tetragonal CrTiSbO6 (space group P4_2nm, #102) | r²SCAN+U | hole mass (in the ab plane): 10 m_e | hole mass (along c): 14 m_e
orthorhombic Li2AcReN4 (space group Pmn2_1, #31) | r2SCAN meta-GGA | hole mass (along a): 0.94 m_e | hole mass (along b): 1.1 m_e | hole mass (along c): 6.2 m_e
triclinic rhenium(VII) fluoride (ReF7) (space group P-1, #2) | r²SCAN+rVV10 | hole mass (at 4° from b): 13 m_e | hole mass (at 9° from [10−1]): 37 m_e
La3NTe3 (space group C2/m) | r²SCAN+rVV10 | hole mass (at 14° from a): 0.57 m_e | hole mass (along b): 1.6 m_e | hole mass (at 14° from the normal to the ab plane): 1.8 m_e
In3NpF7 (space group Cm) | r2SCAN meta-GGA | hole mass (along b): 1.9 m_e | hole mass (at 11° from [10−1]): 2.0 m_e | hole mass (at 12° from [101]): 5.0 m_e
monoclinic SrCd(SeO3)2 (space group P2_1/c, #14) | r2SCAN meta-GGA | hole mass (at 24° from a): 3.0 m_e | hole mass (at 21° from [101]): 6.5 m_e | hole mass (along b): 9.7 m_e
triclinic Li6Pd2O7 (space group P-1, #2) | r2SCAN meta-GGA | hole mass (at 6° from a): 1.7 m_e | hole mass (at 21° from [011]): 2.8 m_e | hole mass (at 10° from [01−1]): 7.8 m_e
monoclinic Cu3(OH)2F4 (space group P2_1/c, #14) | r2SCAN meta-GGA | hole mass (at 6° from a): 2.8 m_e | hole mass (at 6° from the normal to the ab plane): 7.4 m_e | hole mass (along b): 12 m_e
CuPt-ordered InAs0.5P0.5 | r²SCAN+rVV10 | hole mass (in the ab plane): 0.32 m_e | hole mass (along c): 0.97 m_e
monoclinic C5H7Cl2NO2 (space group P2_1/c, #14) | r²SCAN+rVV10 | hole mass (at 12° from a): 3.1 m_e | hole mass (at 12° from the normal to the ab plane): 9.1 m_e | hole mass (along b): 18 m_e
C6H4N3NaO3S (space group P21/c) | r²SCAN+rVV10 | hole mass (normal to the ab plane): 8.2 m_e | hole mass (along b): 23 m_e
orthorhombic Na3MoO4F (space group Pnma, #62) | r2SCAN meta-GGA | hole mass (along a): 1.9 m_e | hole mass (along c): 45 m_e
LiYS2 (space group R-3m) | r2SCAN meta-GGA | hole mass (in the ab plane): 2.3 m_e | hole mass (along c): 0.45 m_e
Li4MnNbW2O12 (space group P1) | r²SCAN+U | hole mass (at 2° from [110]): 6.7 m_e | hole mass (at 6° from [1−10]): 7.1 m_e | hole mass (normal to the ab plane): 45 m_e
monoclinic LiVF4 (space group P2_1/c, #14) | r²SCAN+U | hole mass (along c): 6.4 m_e | hole mass (along b): 6.7 m_e
CsTbCdSe3 (space group Cmcm) | r²SCAN+rVV10 | hole mass (along a): 0.34 m_e | hole mass (along c): 1.7 m_e | hole mass (along b): 3.4 m_e
monoclinic Rb2KTl3Cl6 (space group C2/m, #12) | r²SCAN+rVV10 | hole mass (at 6° from c): 4.8 m_e | hole mass (along b): 5.0 m_e | hole mass (at 6° from the normal to the bc plane): 16 m_e
trigonal AgBiMnCl6 (space group P-31c, #163) | r²SCAN+U+rVV10 | hole mass (in the ab plane): 4.2 m_e | hole mass (along c): 2.0 m_e
tetragonal Zn4AsPI2 (space group I-4, #82) | r²SCAN+rVV10 | hole mass (in the ab plane): 0.53 m_e | hole mass (along c): 0.76 m_e
Ag2MnCl4 (space group I-42m) | r²SCAN+U+rVV10 | hole mass (in the ab plane): 4.5 m_e | hole mass (along c): 2.6 m_e
BaMo2O3(PO4)(P2O7) (space group Cc) | r²SCAN+U | hole mass (at 7° from a): 1.3 m_e | hole mass (along b): 2.7 m_e | hole mass (at 7° from the normal to the ab plane): 6.7 m_e
stannite Cu2CdSiTe4 | r²SCAN+rVV10 | hole mass (in the ab plane): 0.49 m_e | hole mass (along c): 0.46 m_e
LaCrF7 (space group P21/c) | r²SCAN+U | hole mass (at 4° from a): 12 m_e | hole mass (along b): 14 m_e
tetragonal Na2U2SiO8F2 (space group I4_1/amd, #141) | r2SCAN meta-GGA | hole mass (in the ab plane): 1.7 m_e | hole mass (along c): 3.4 m_e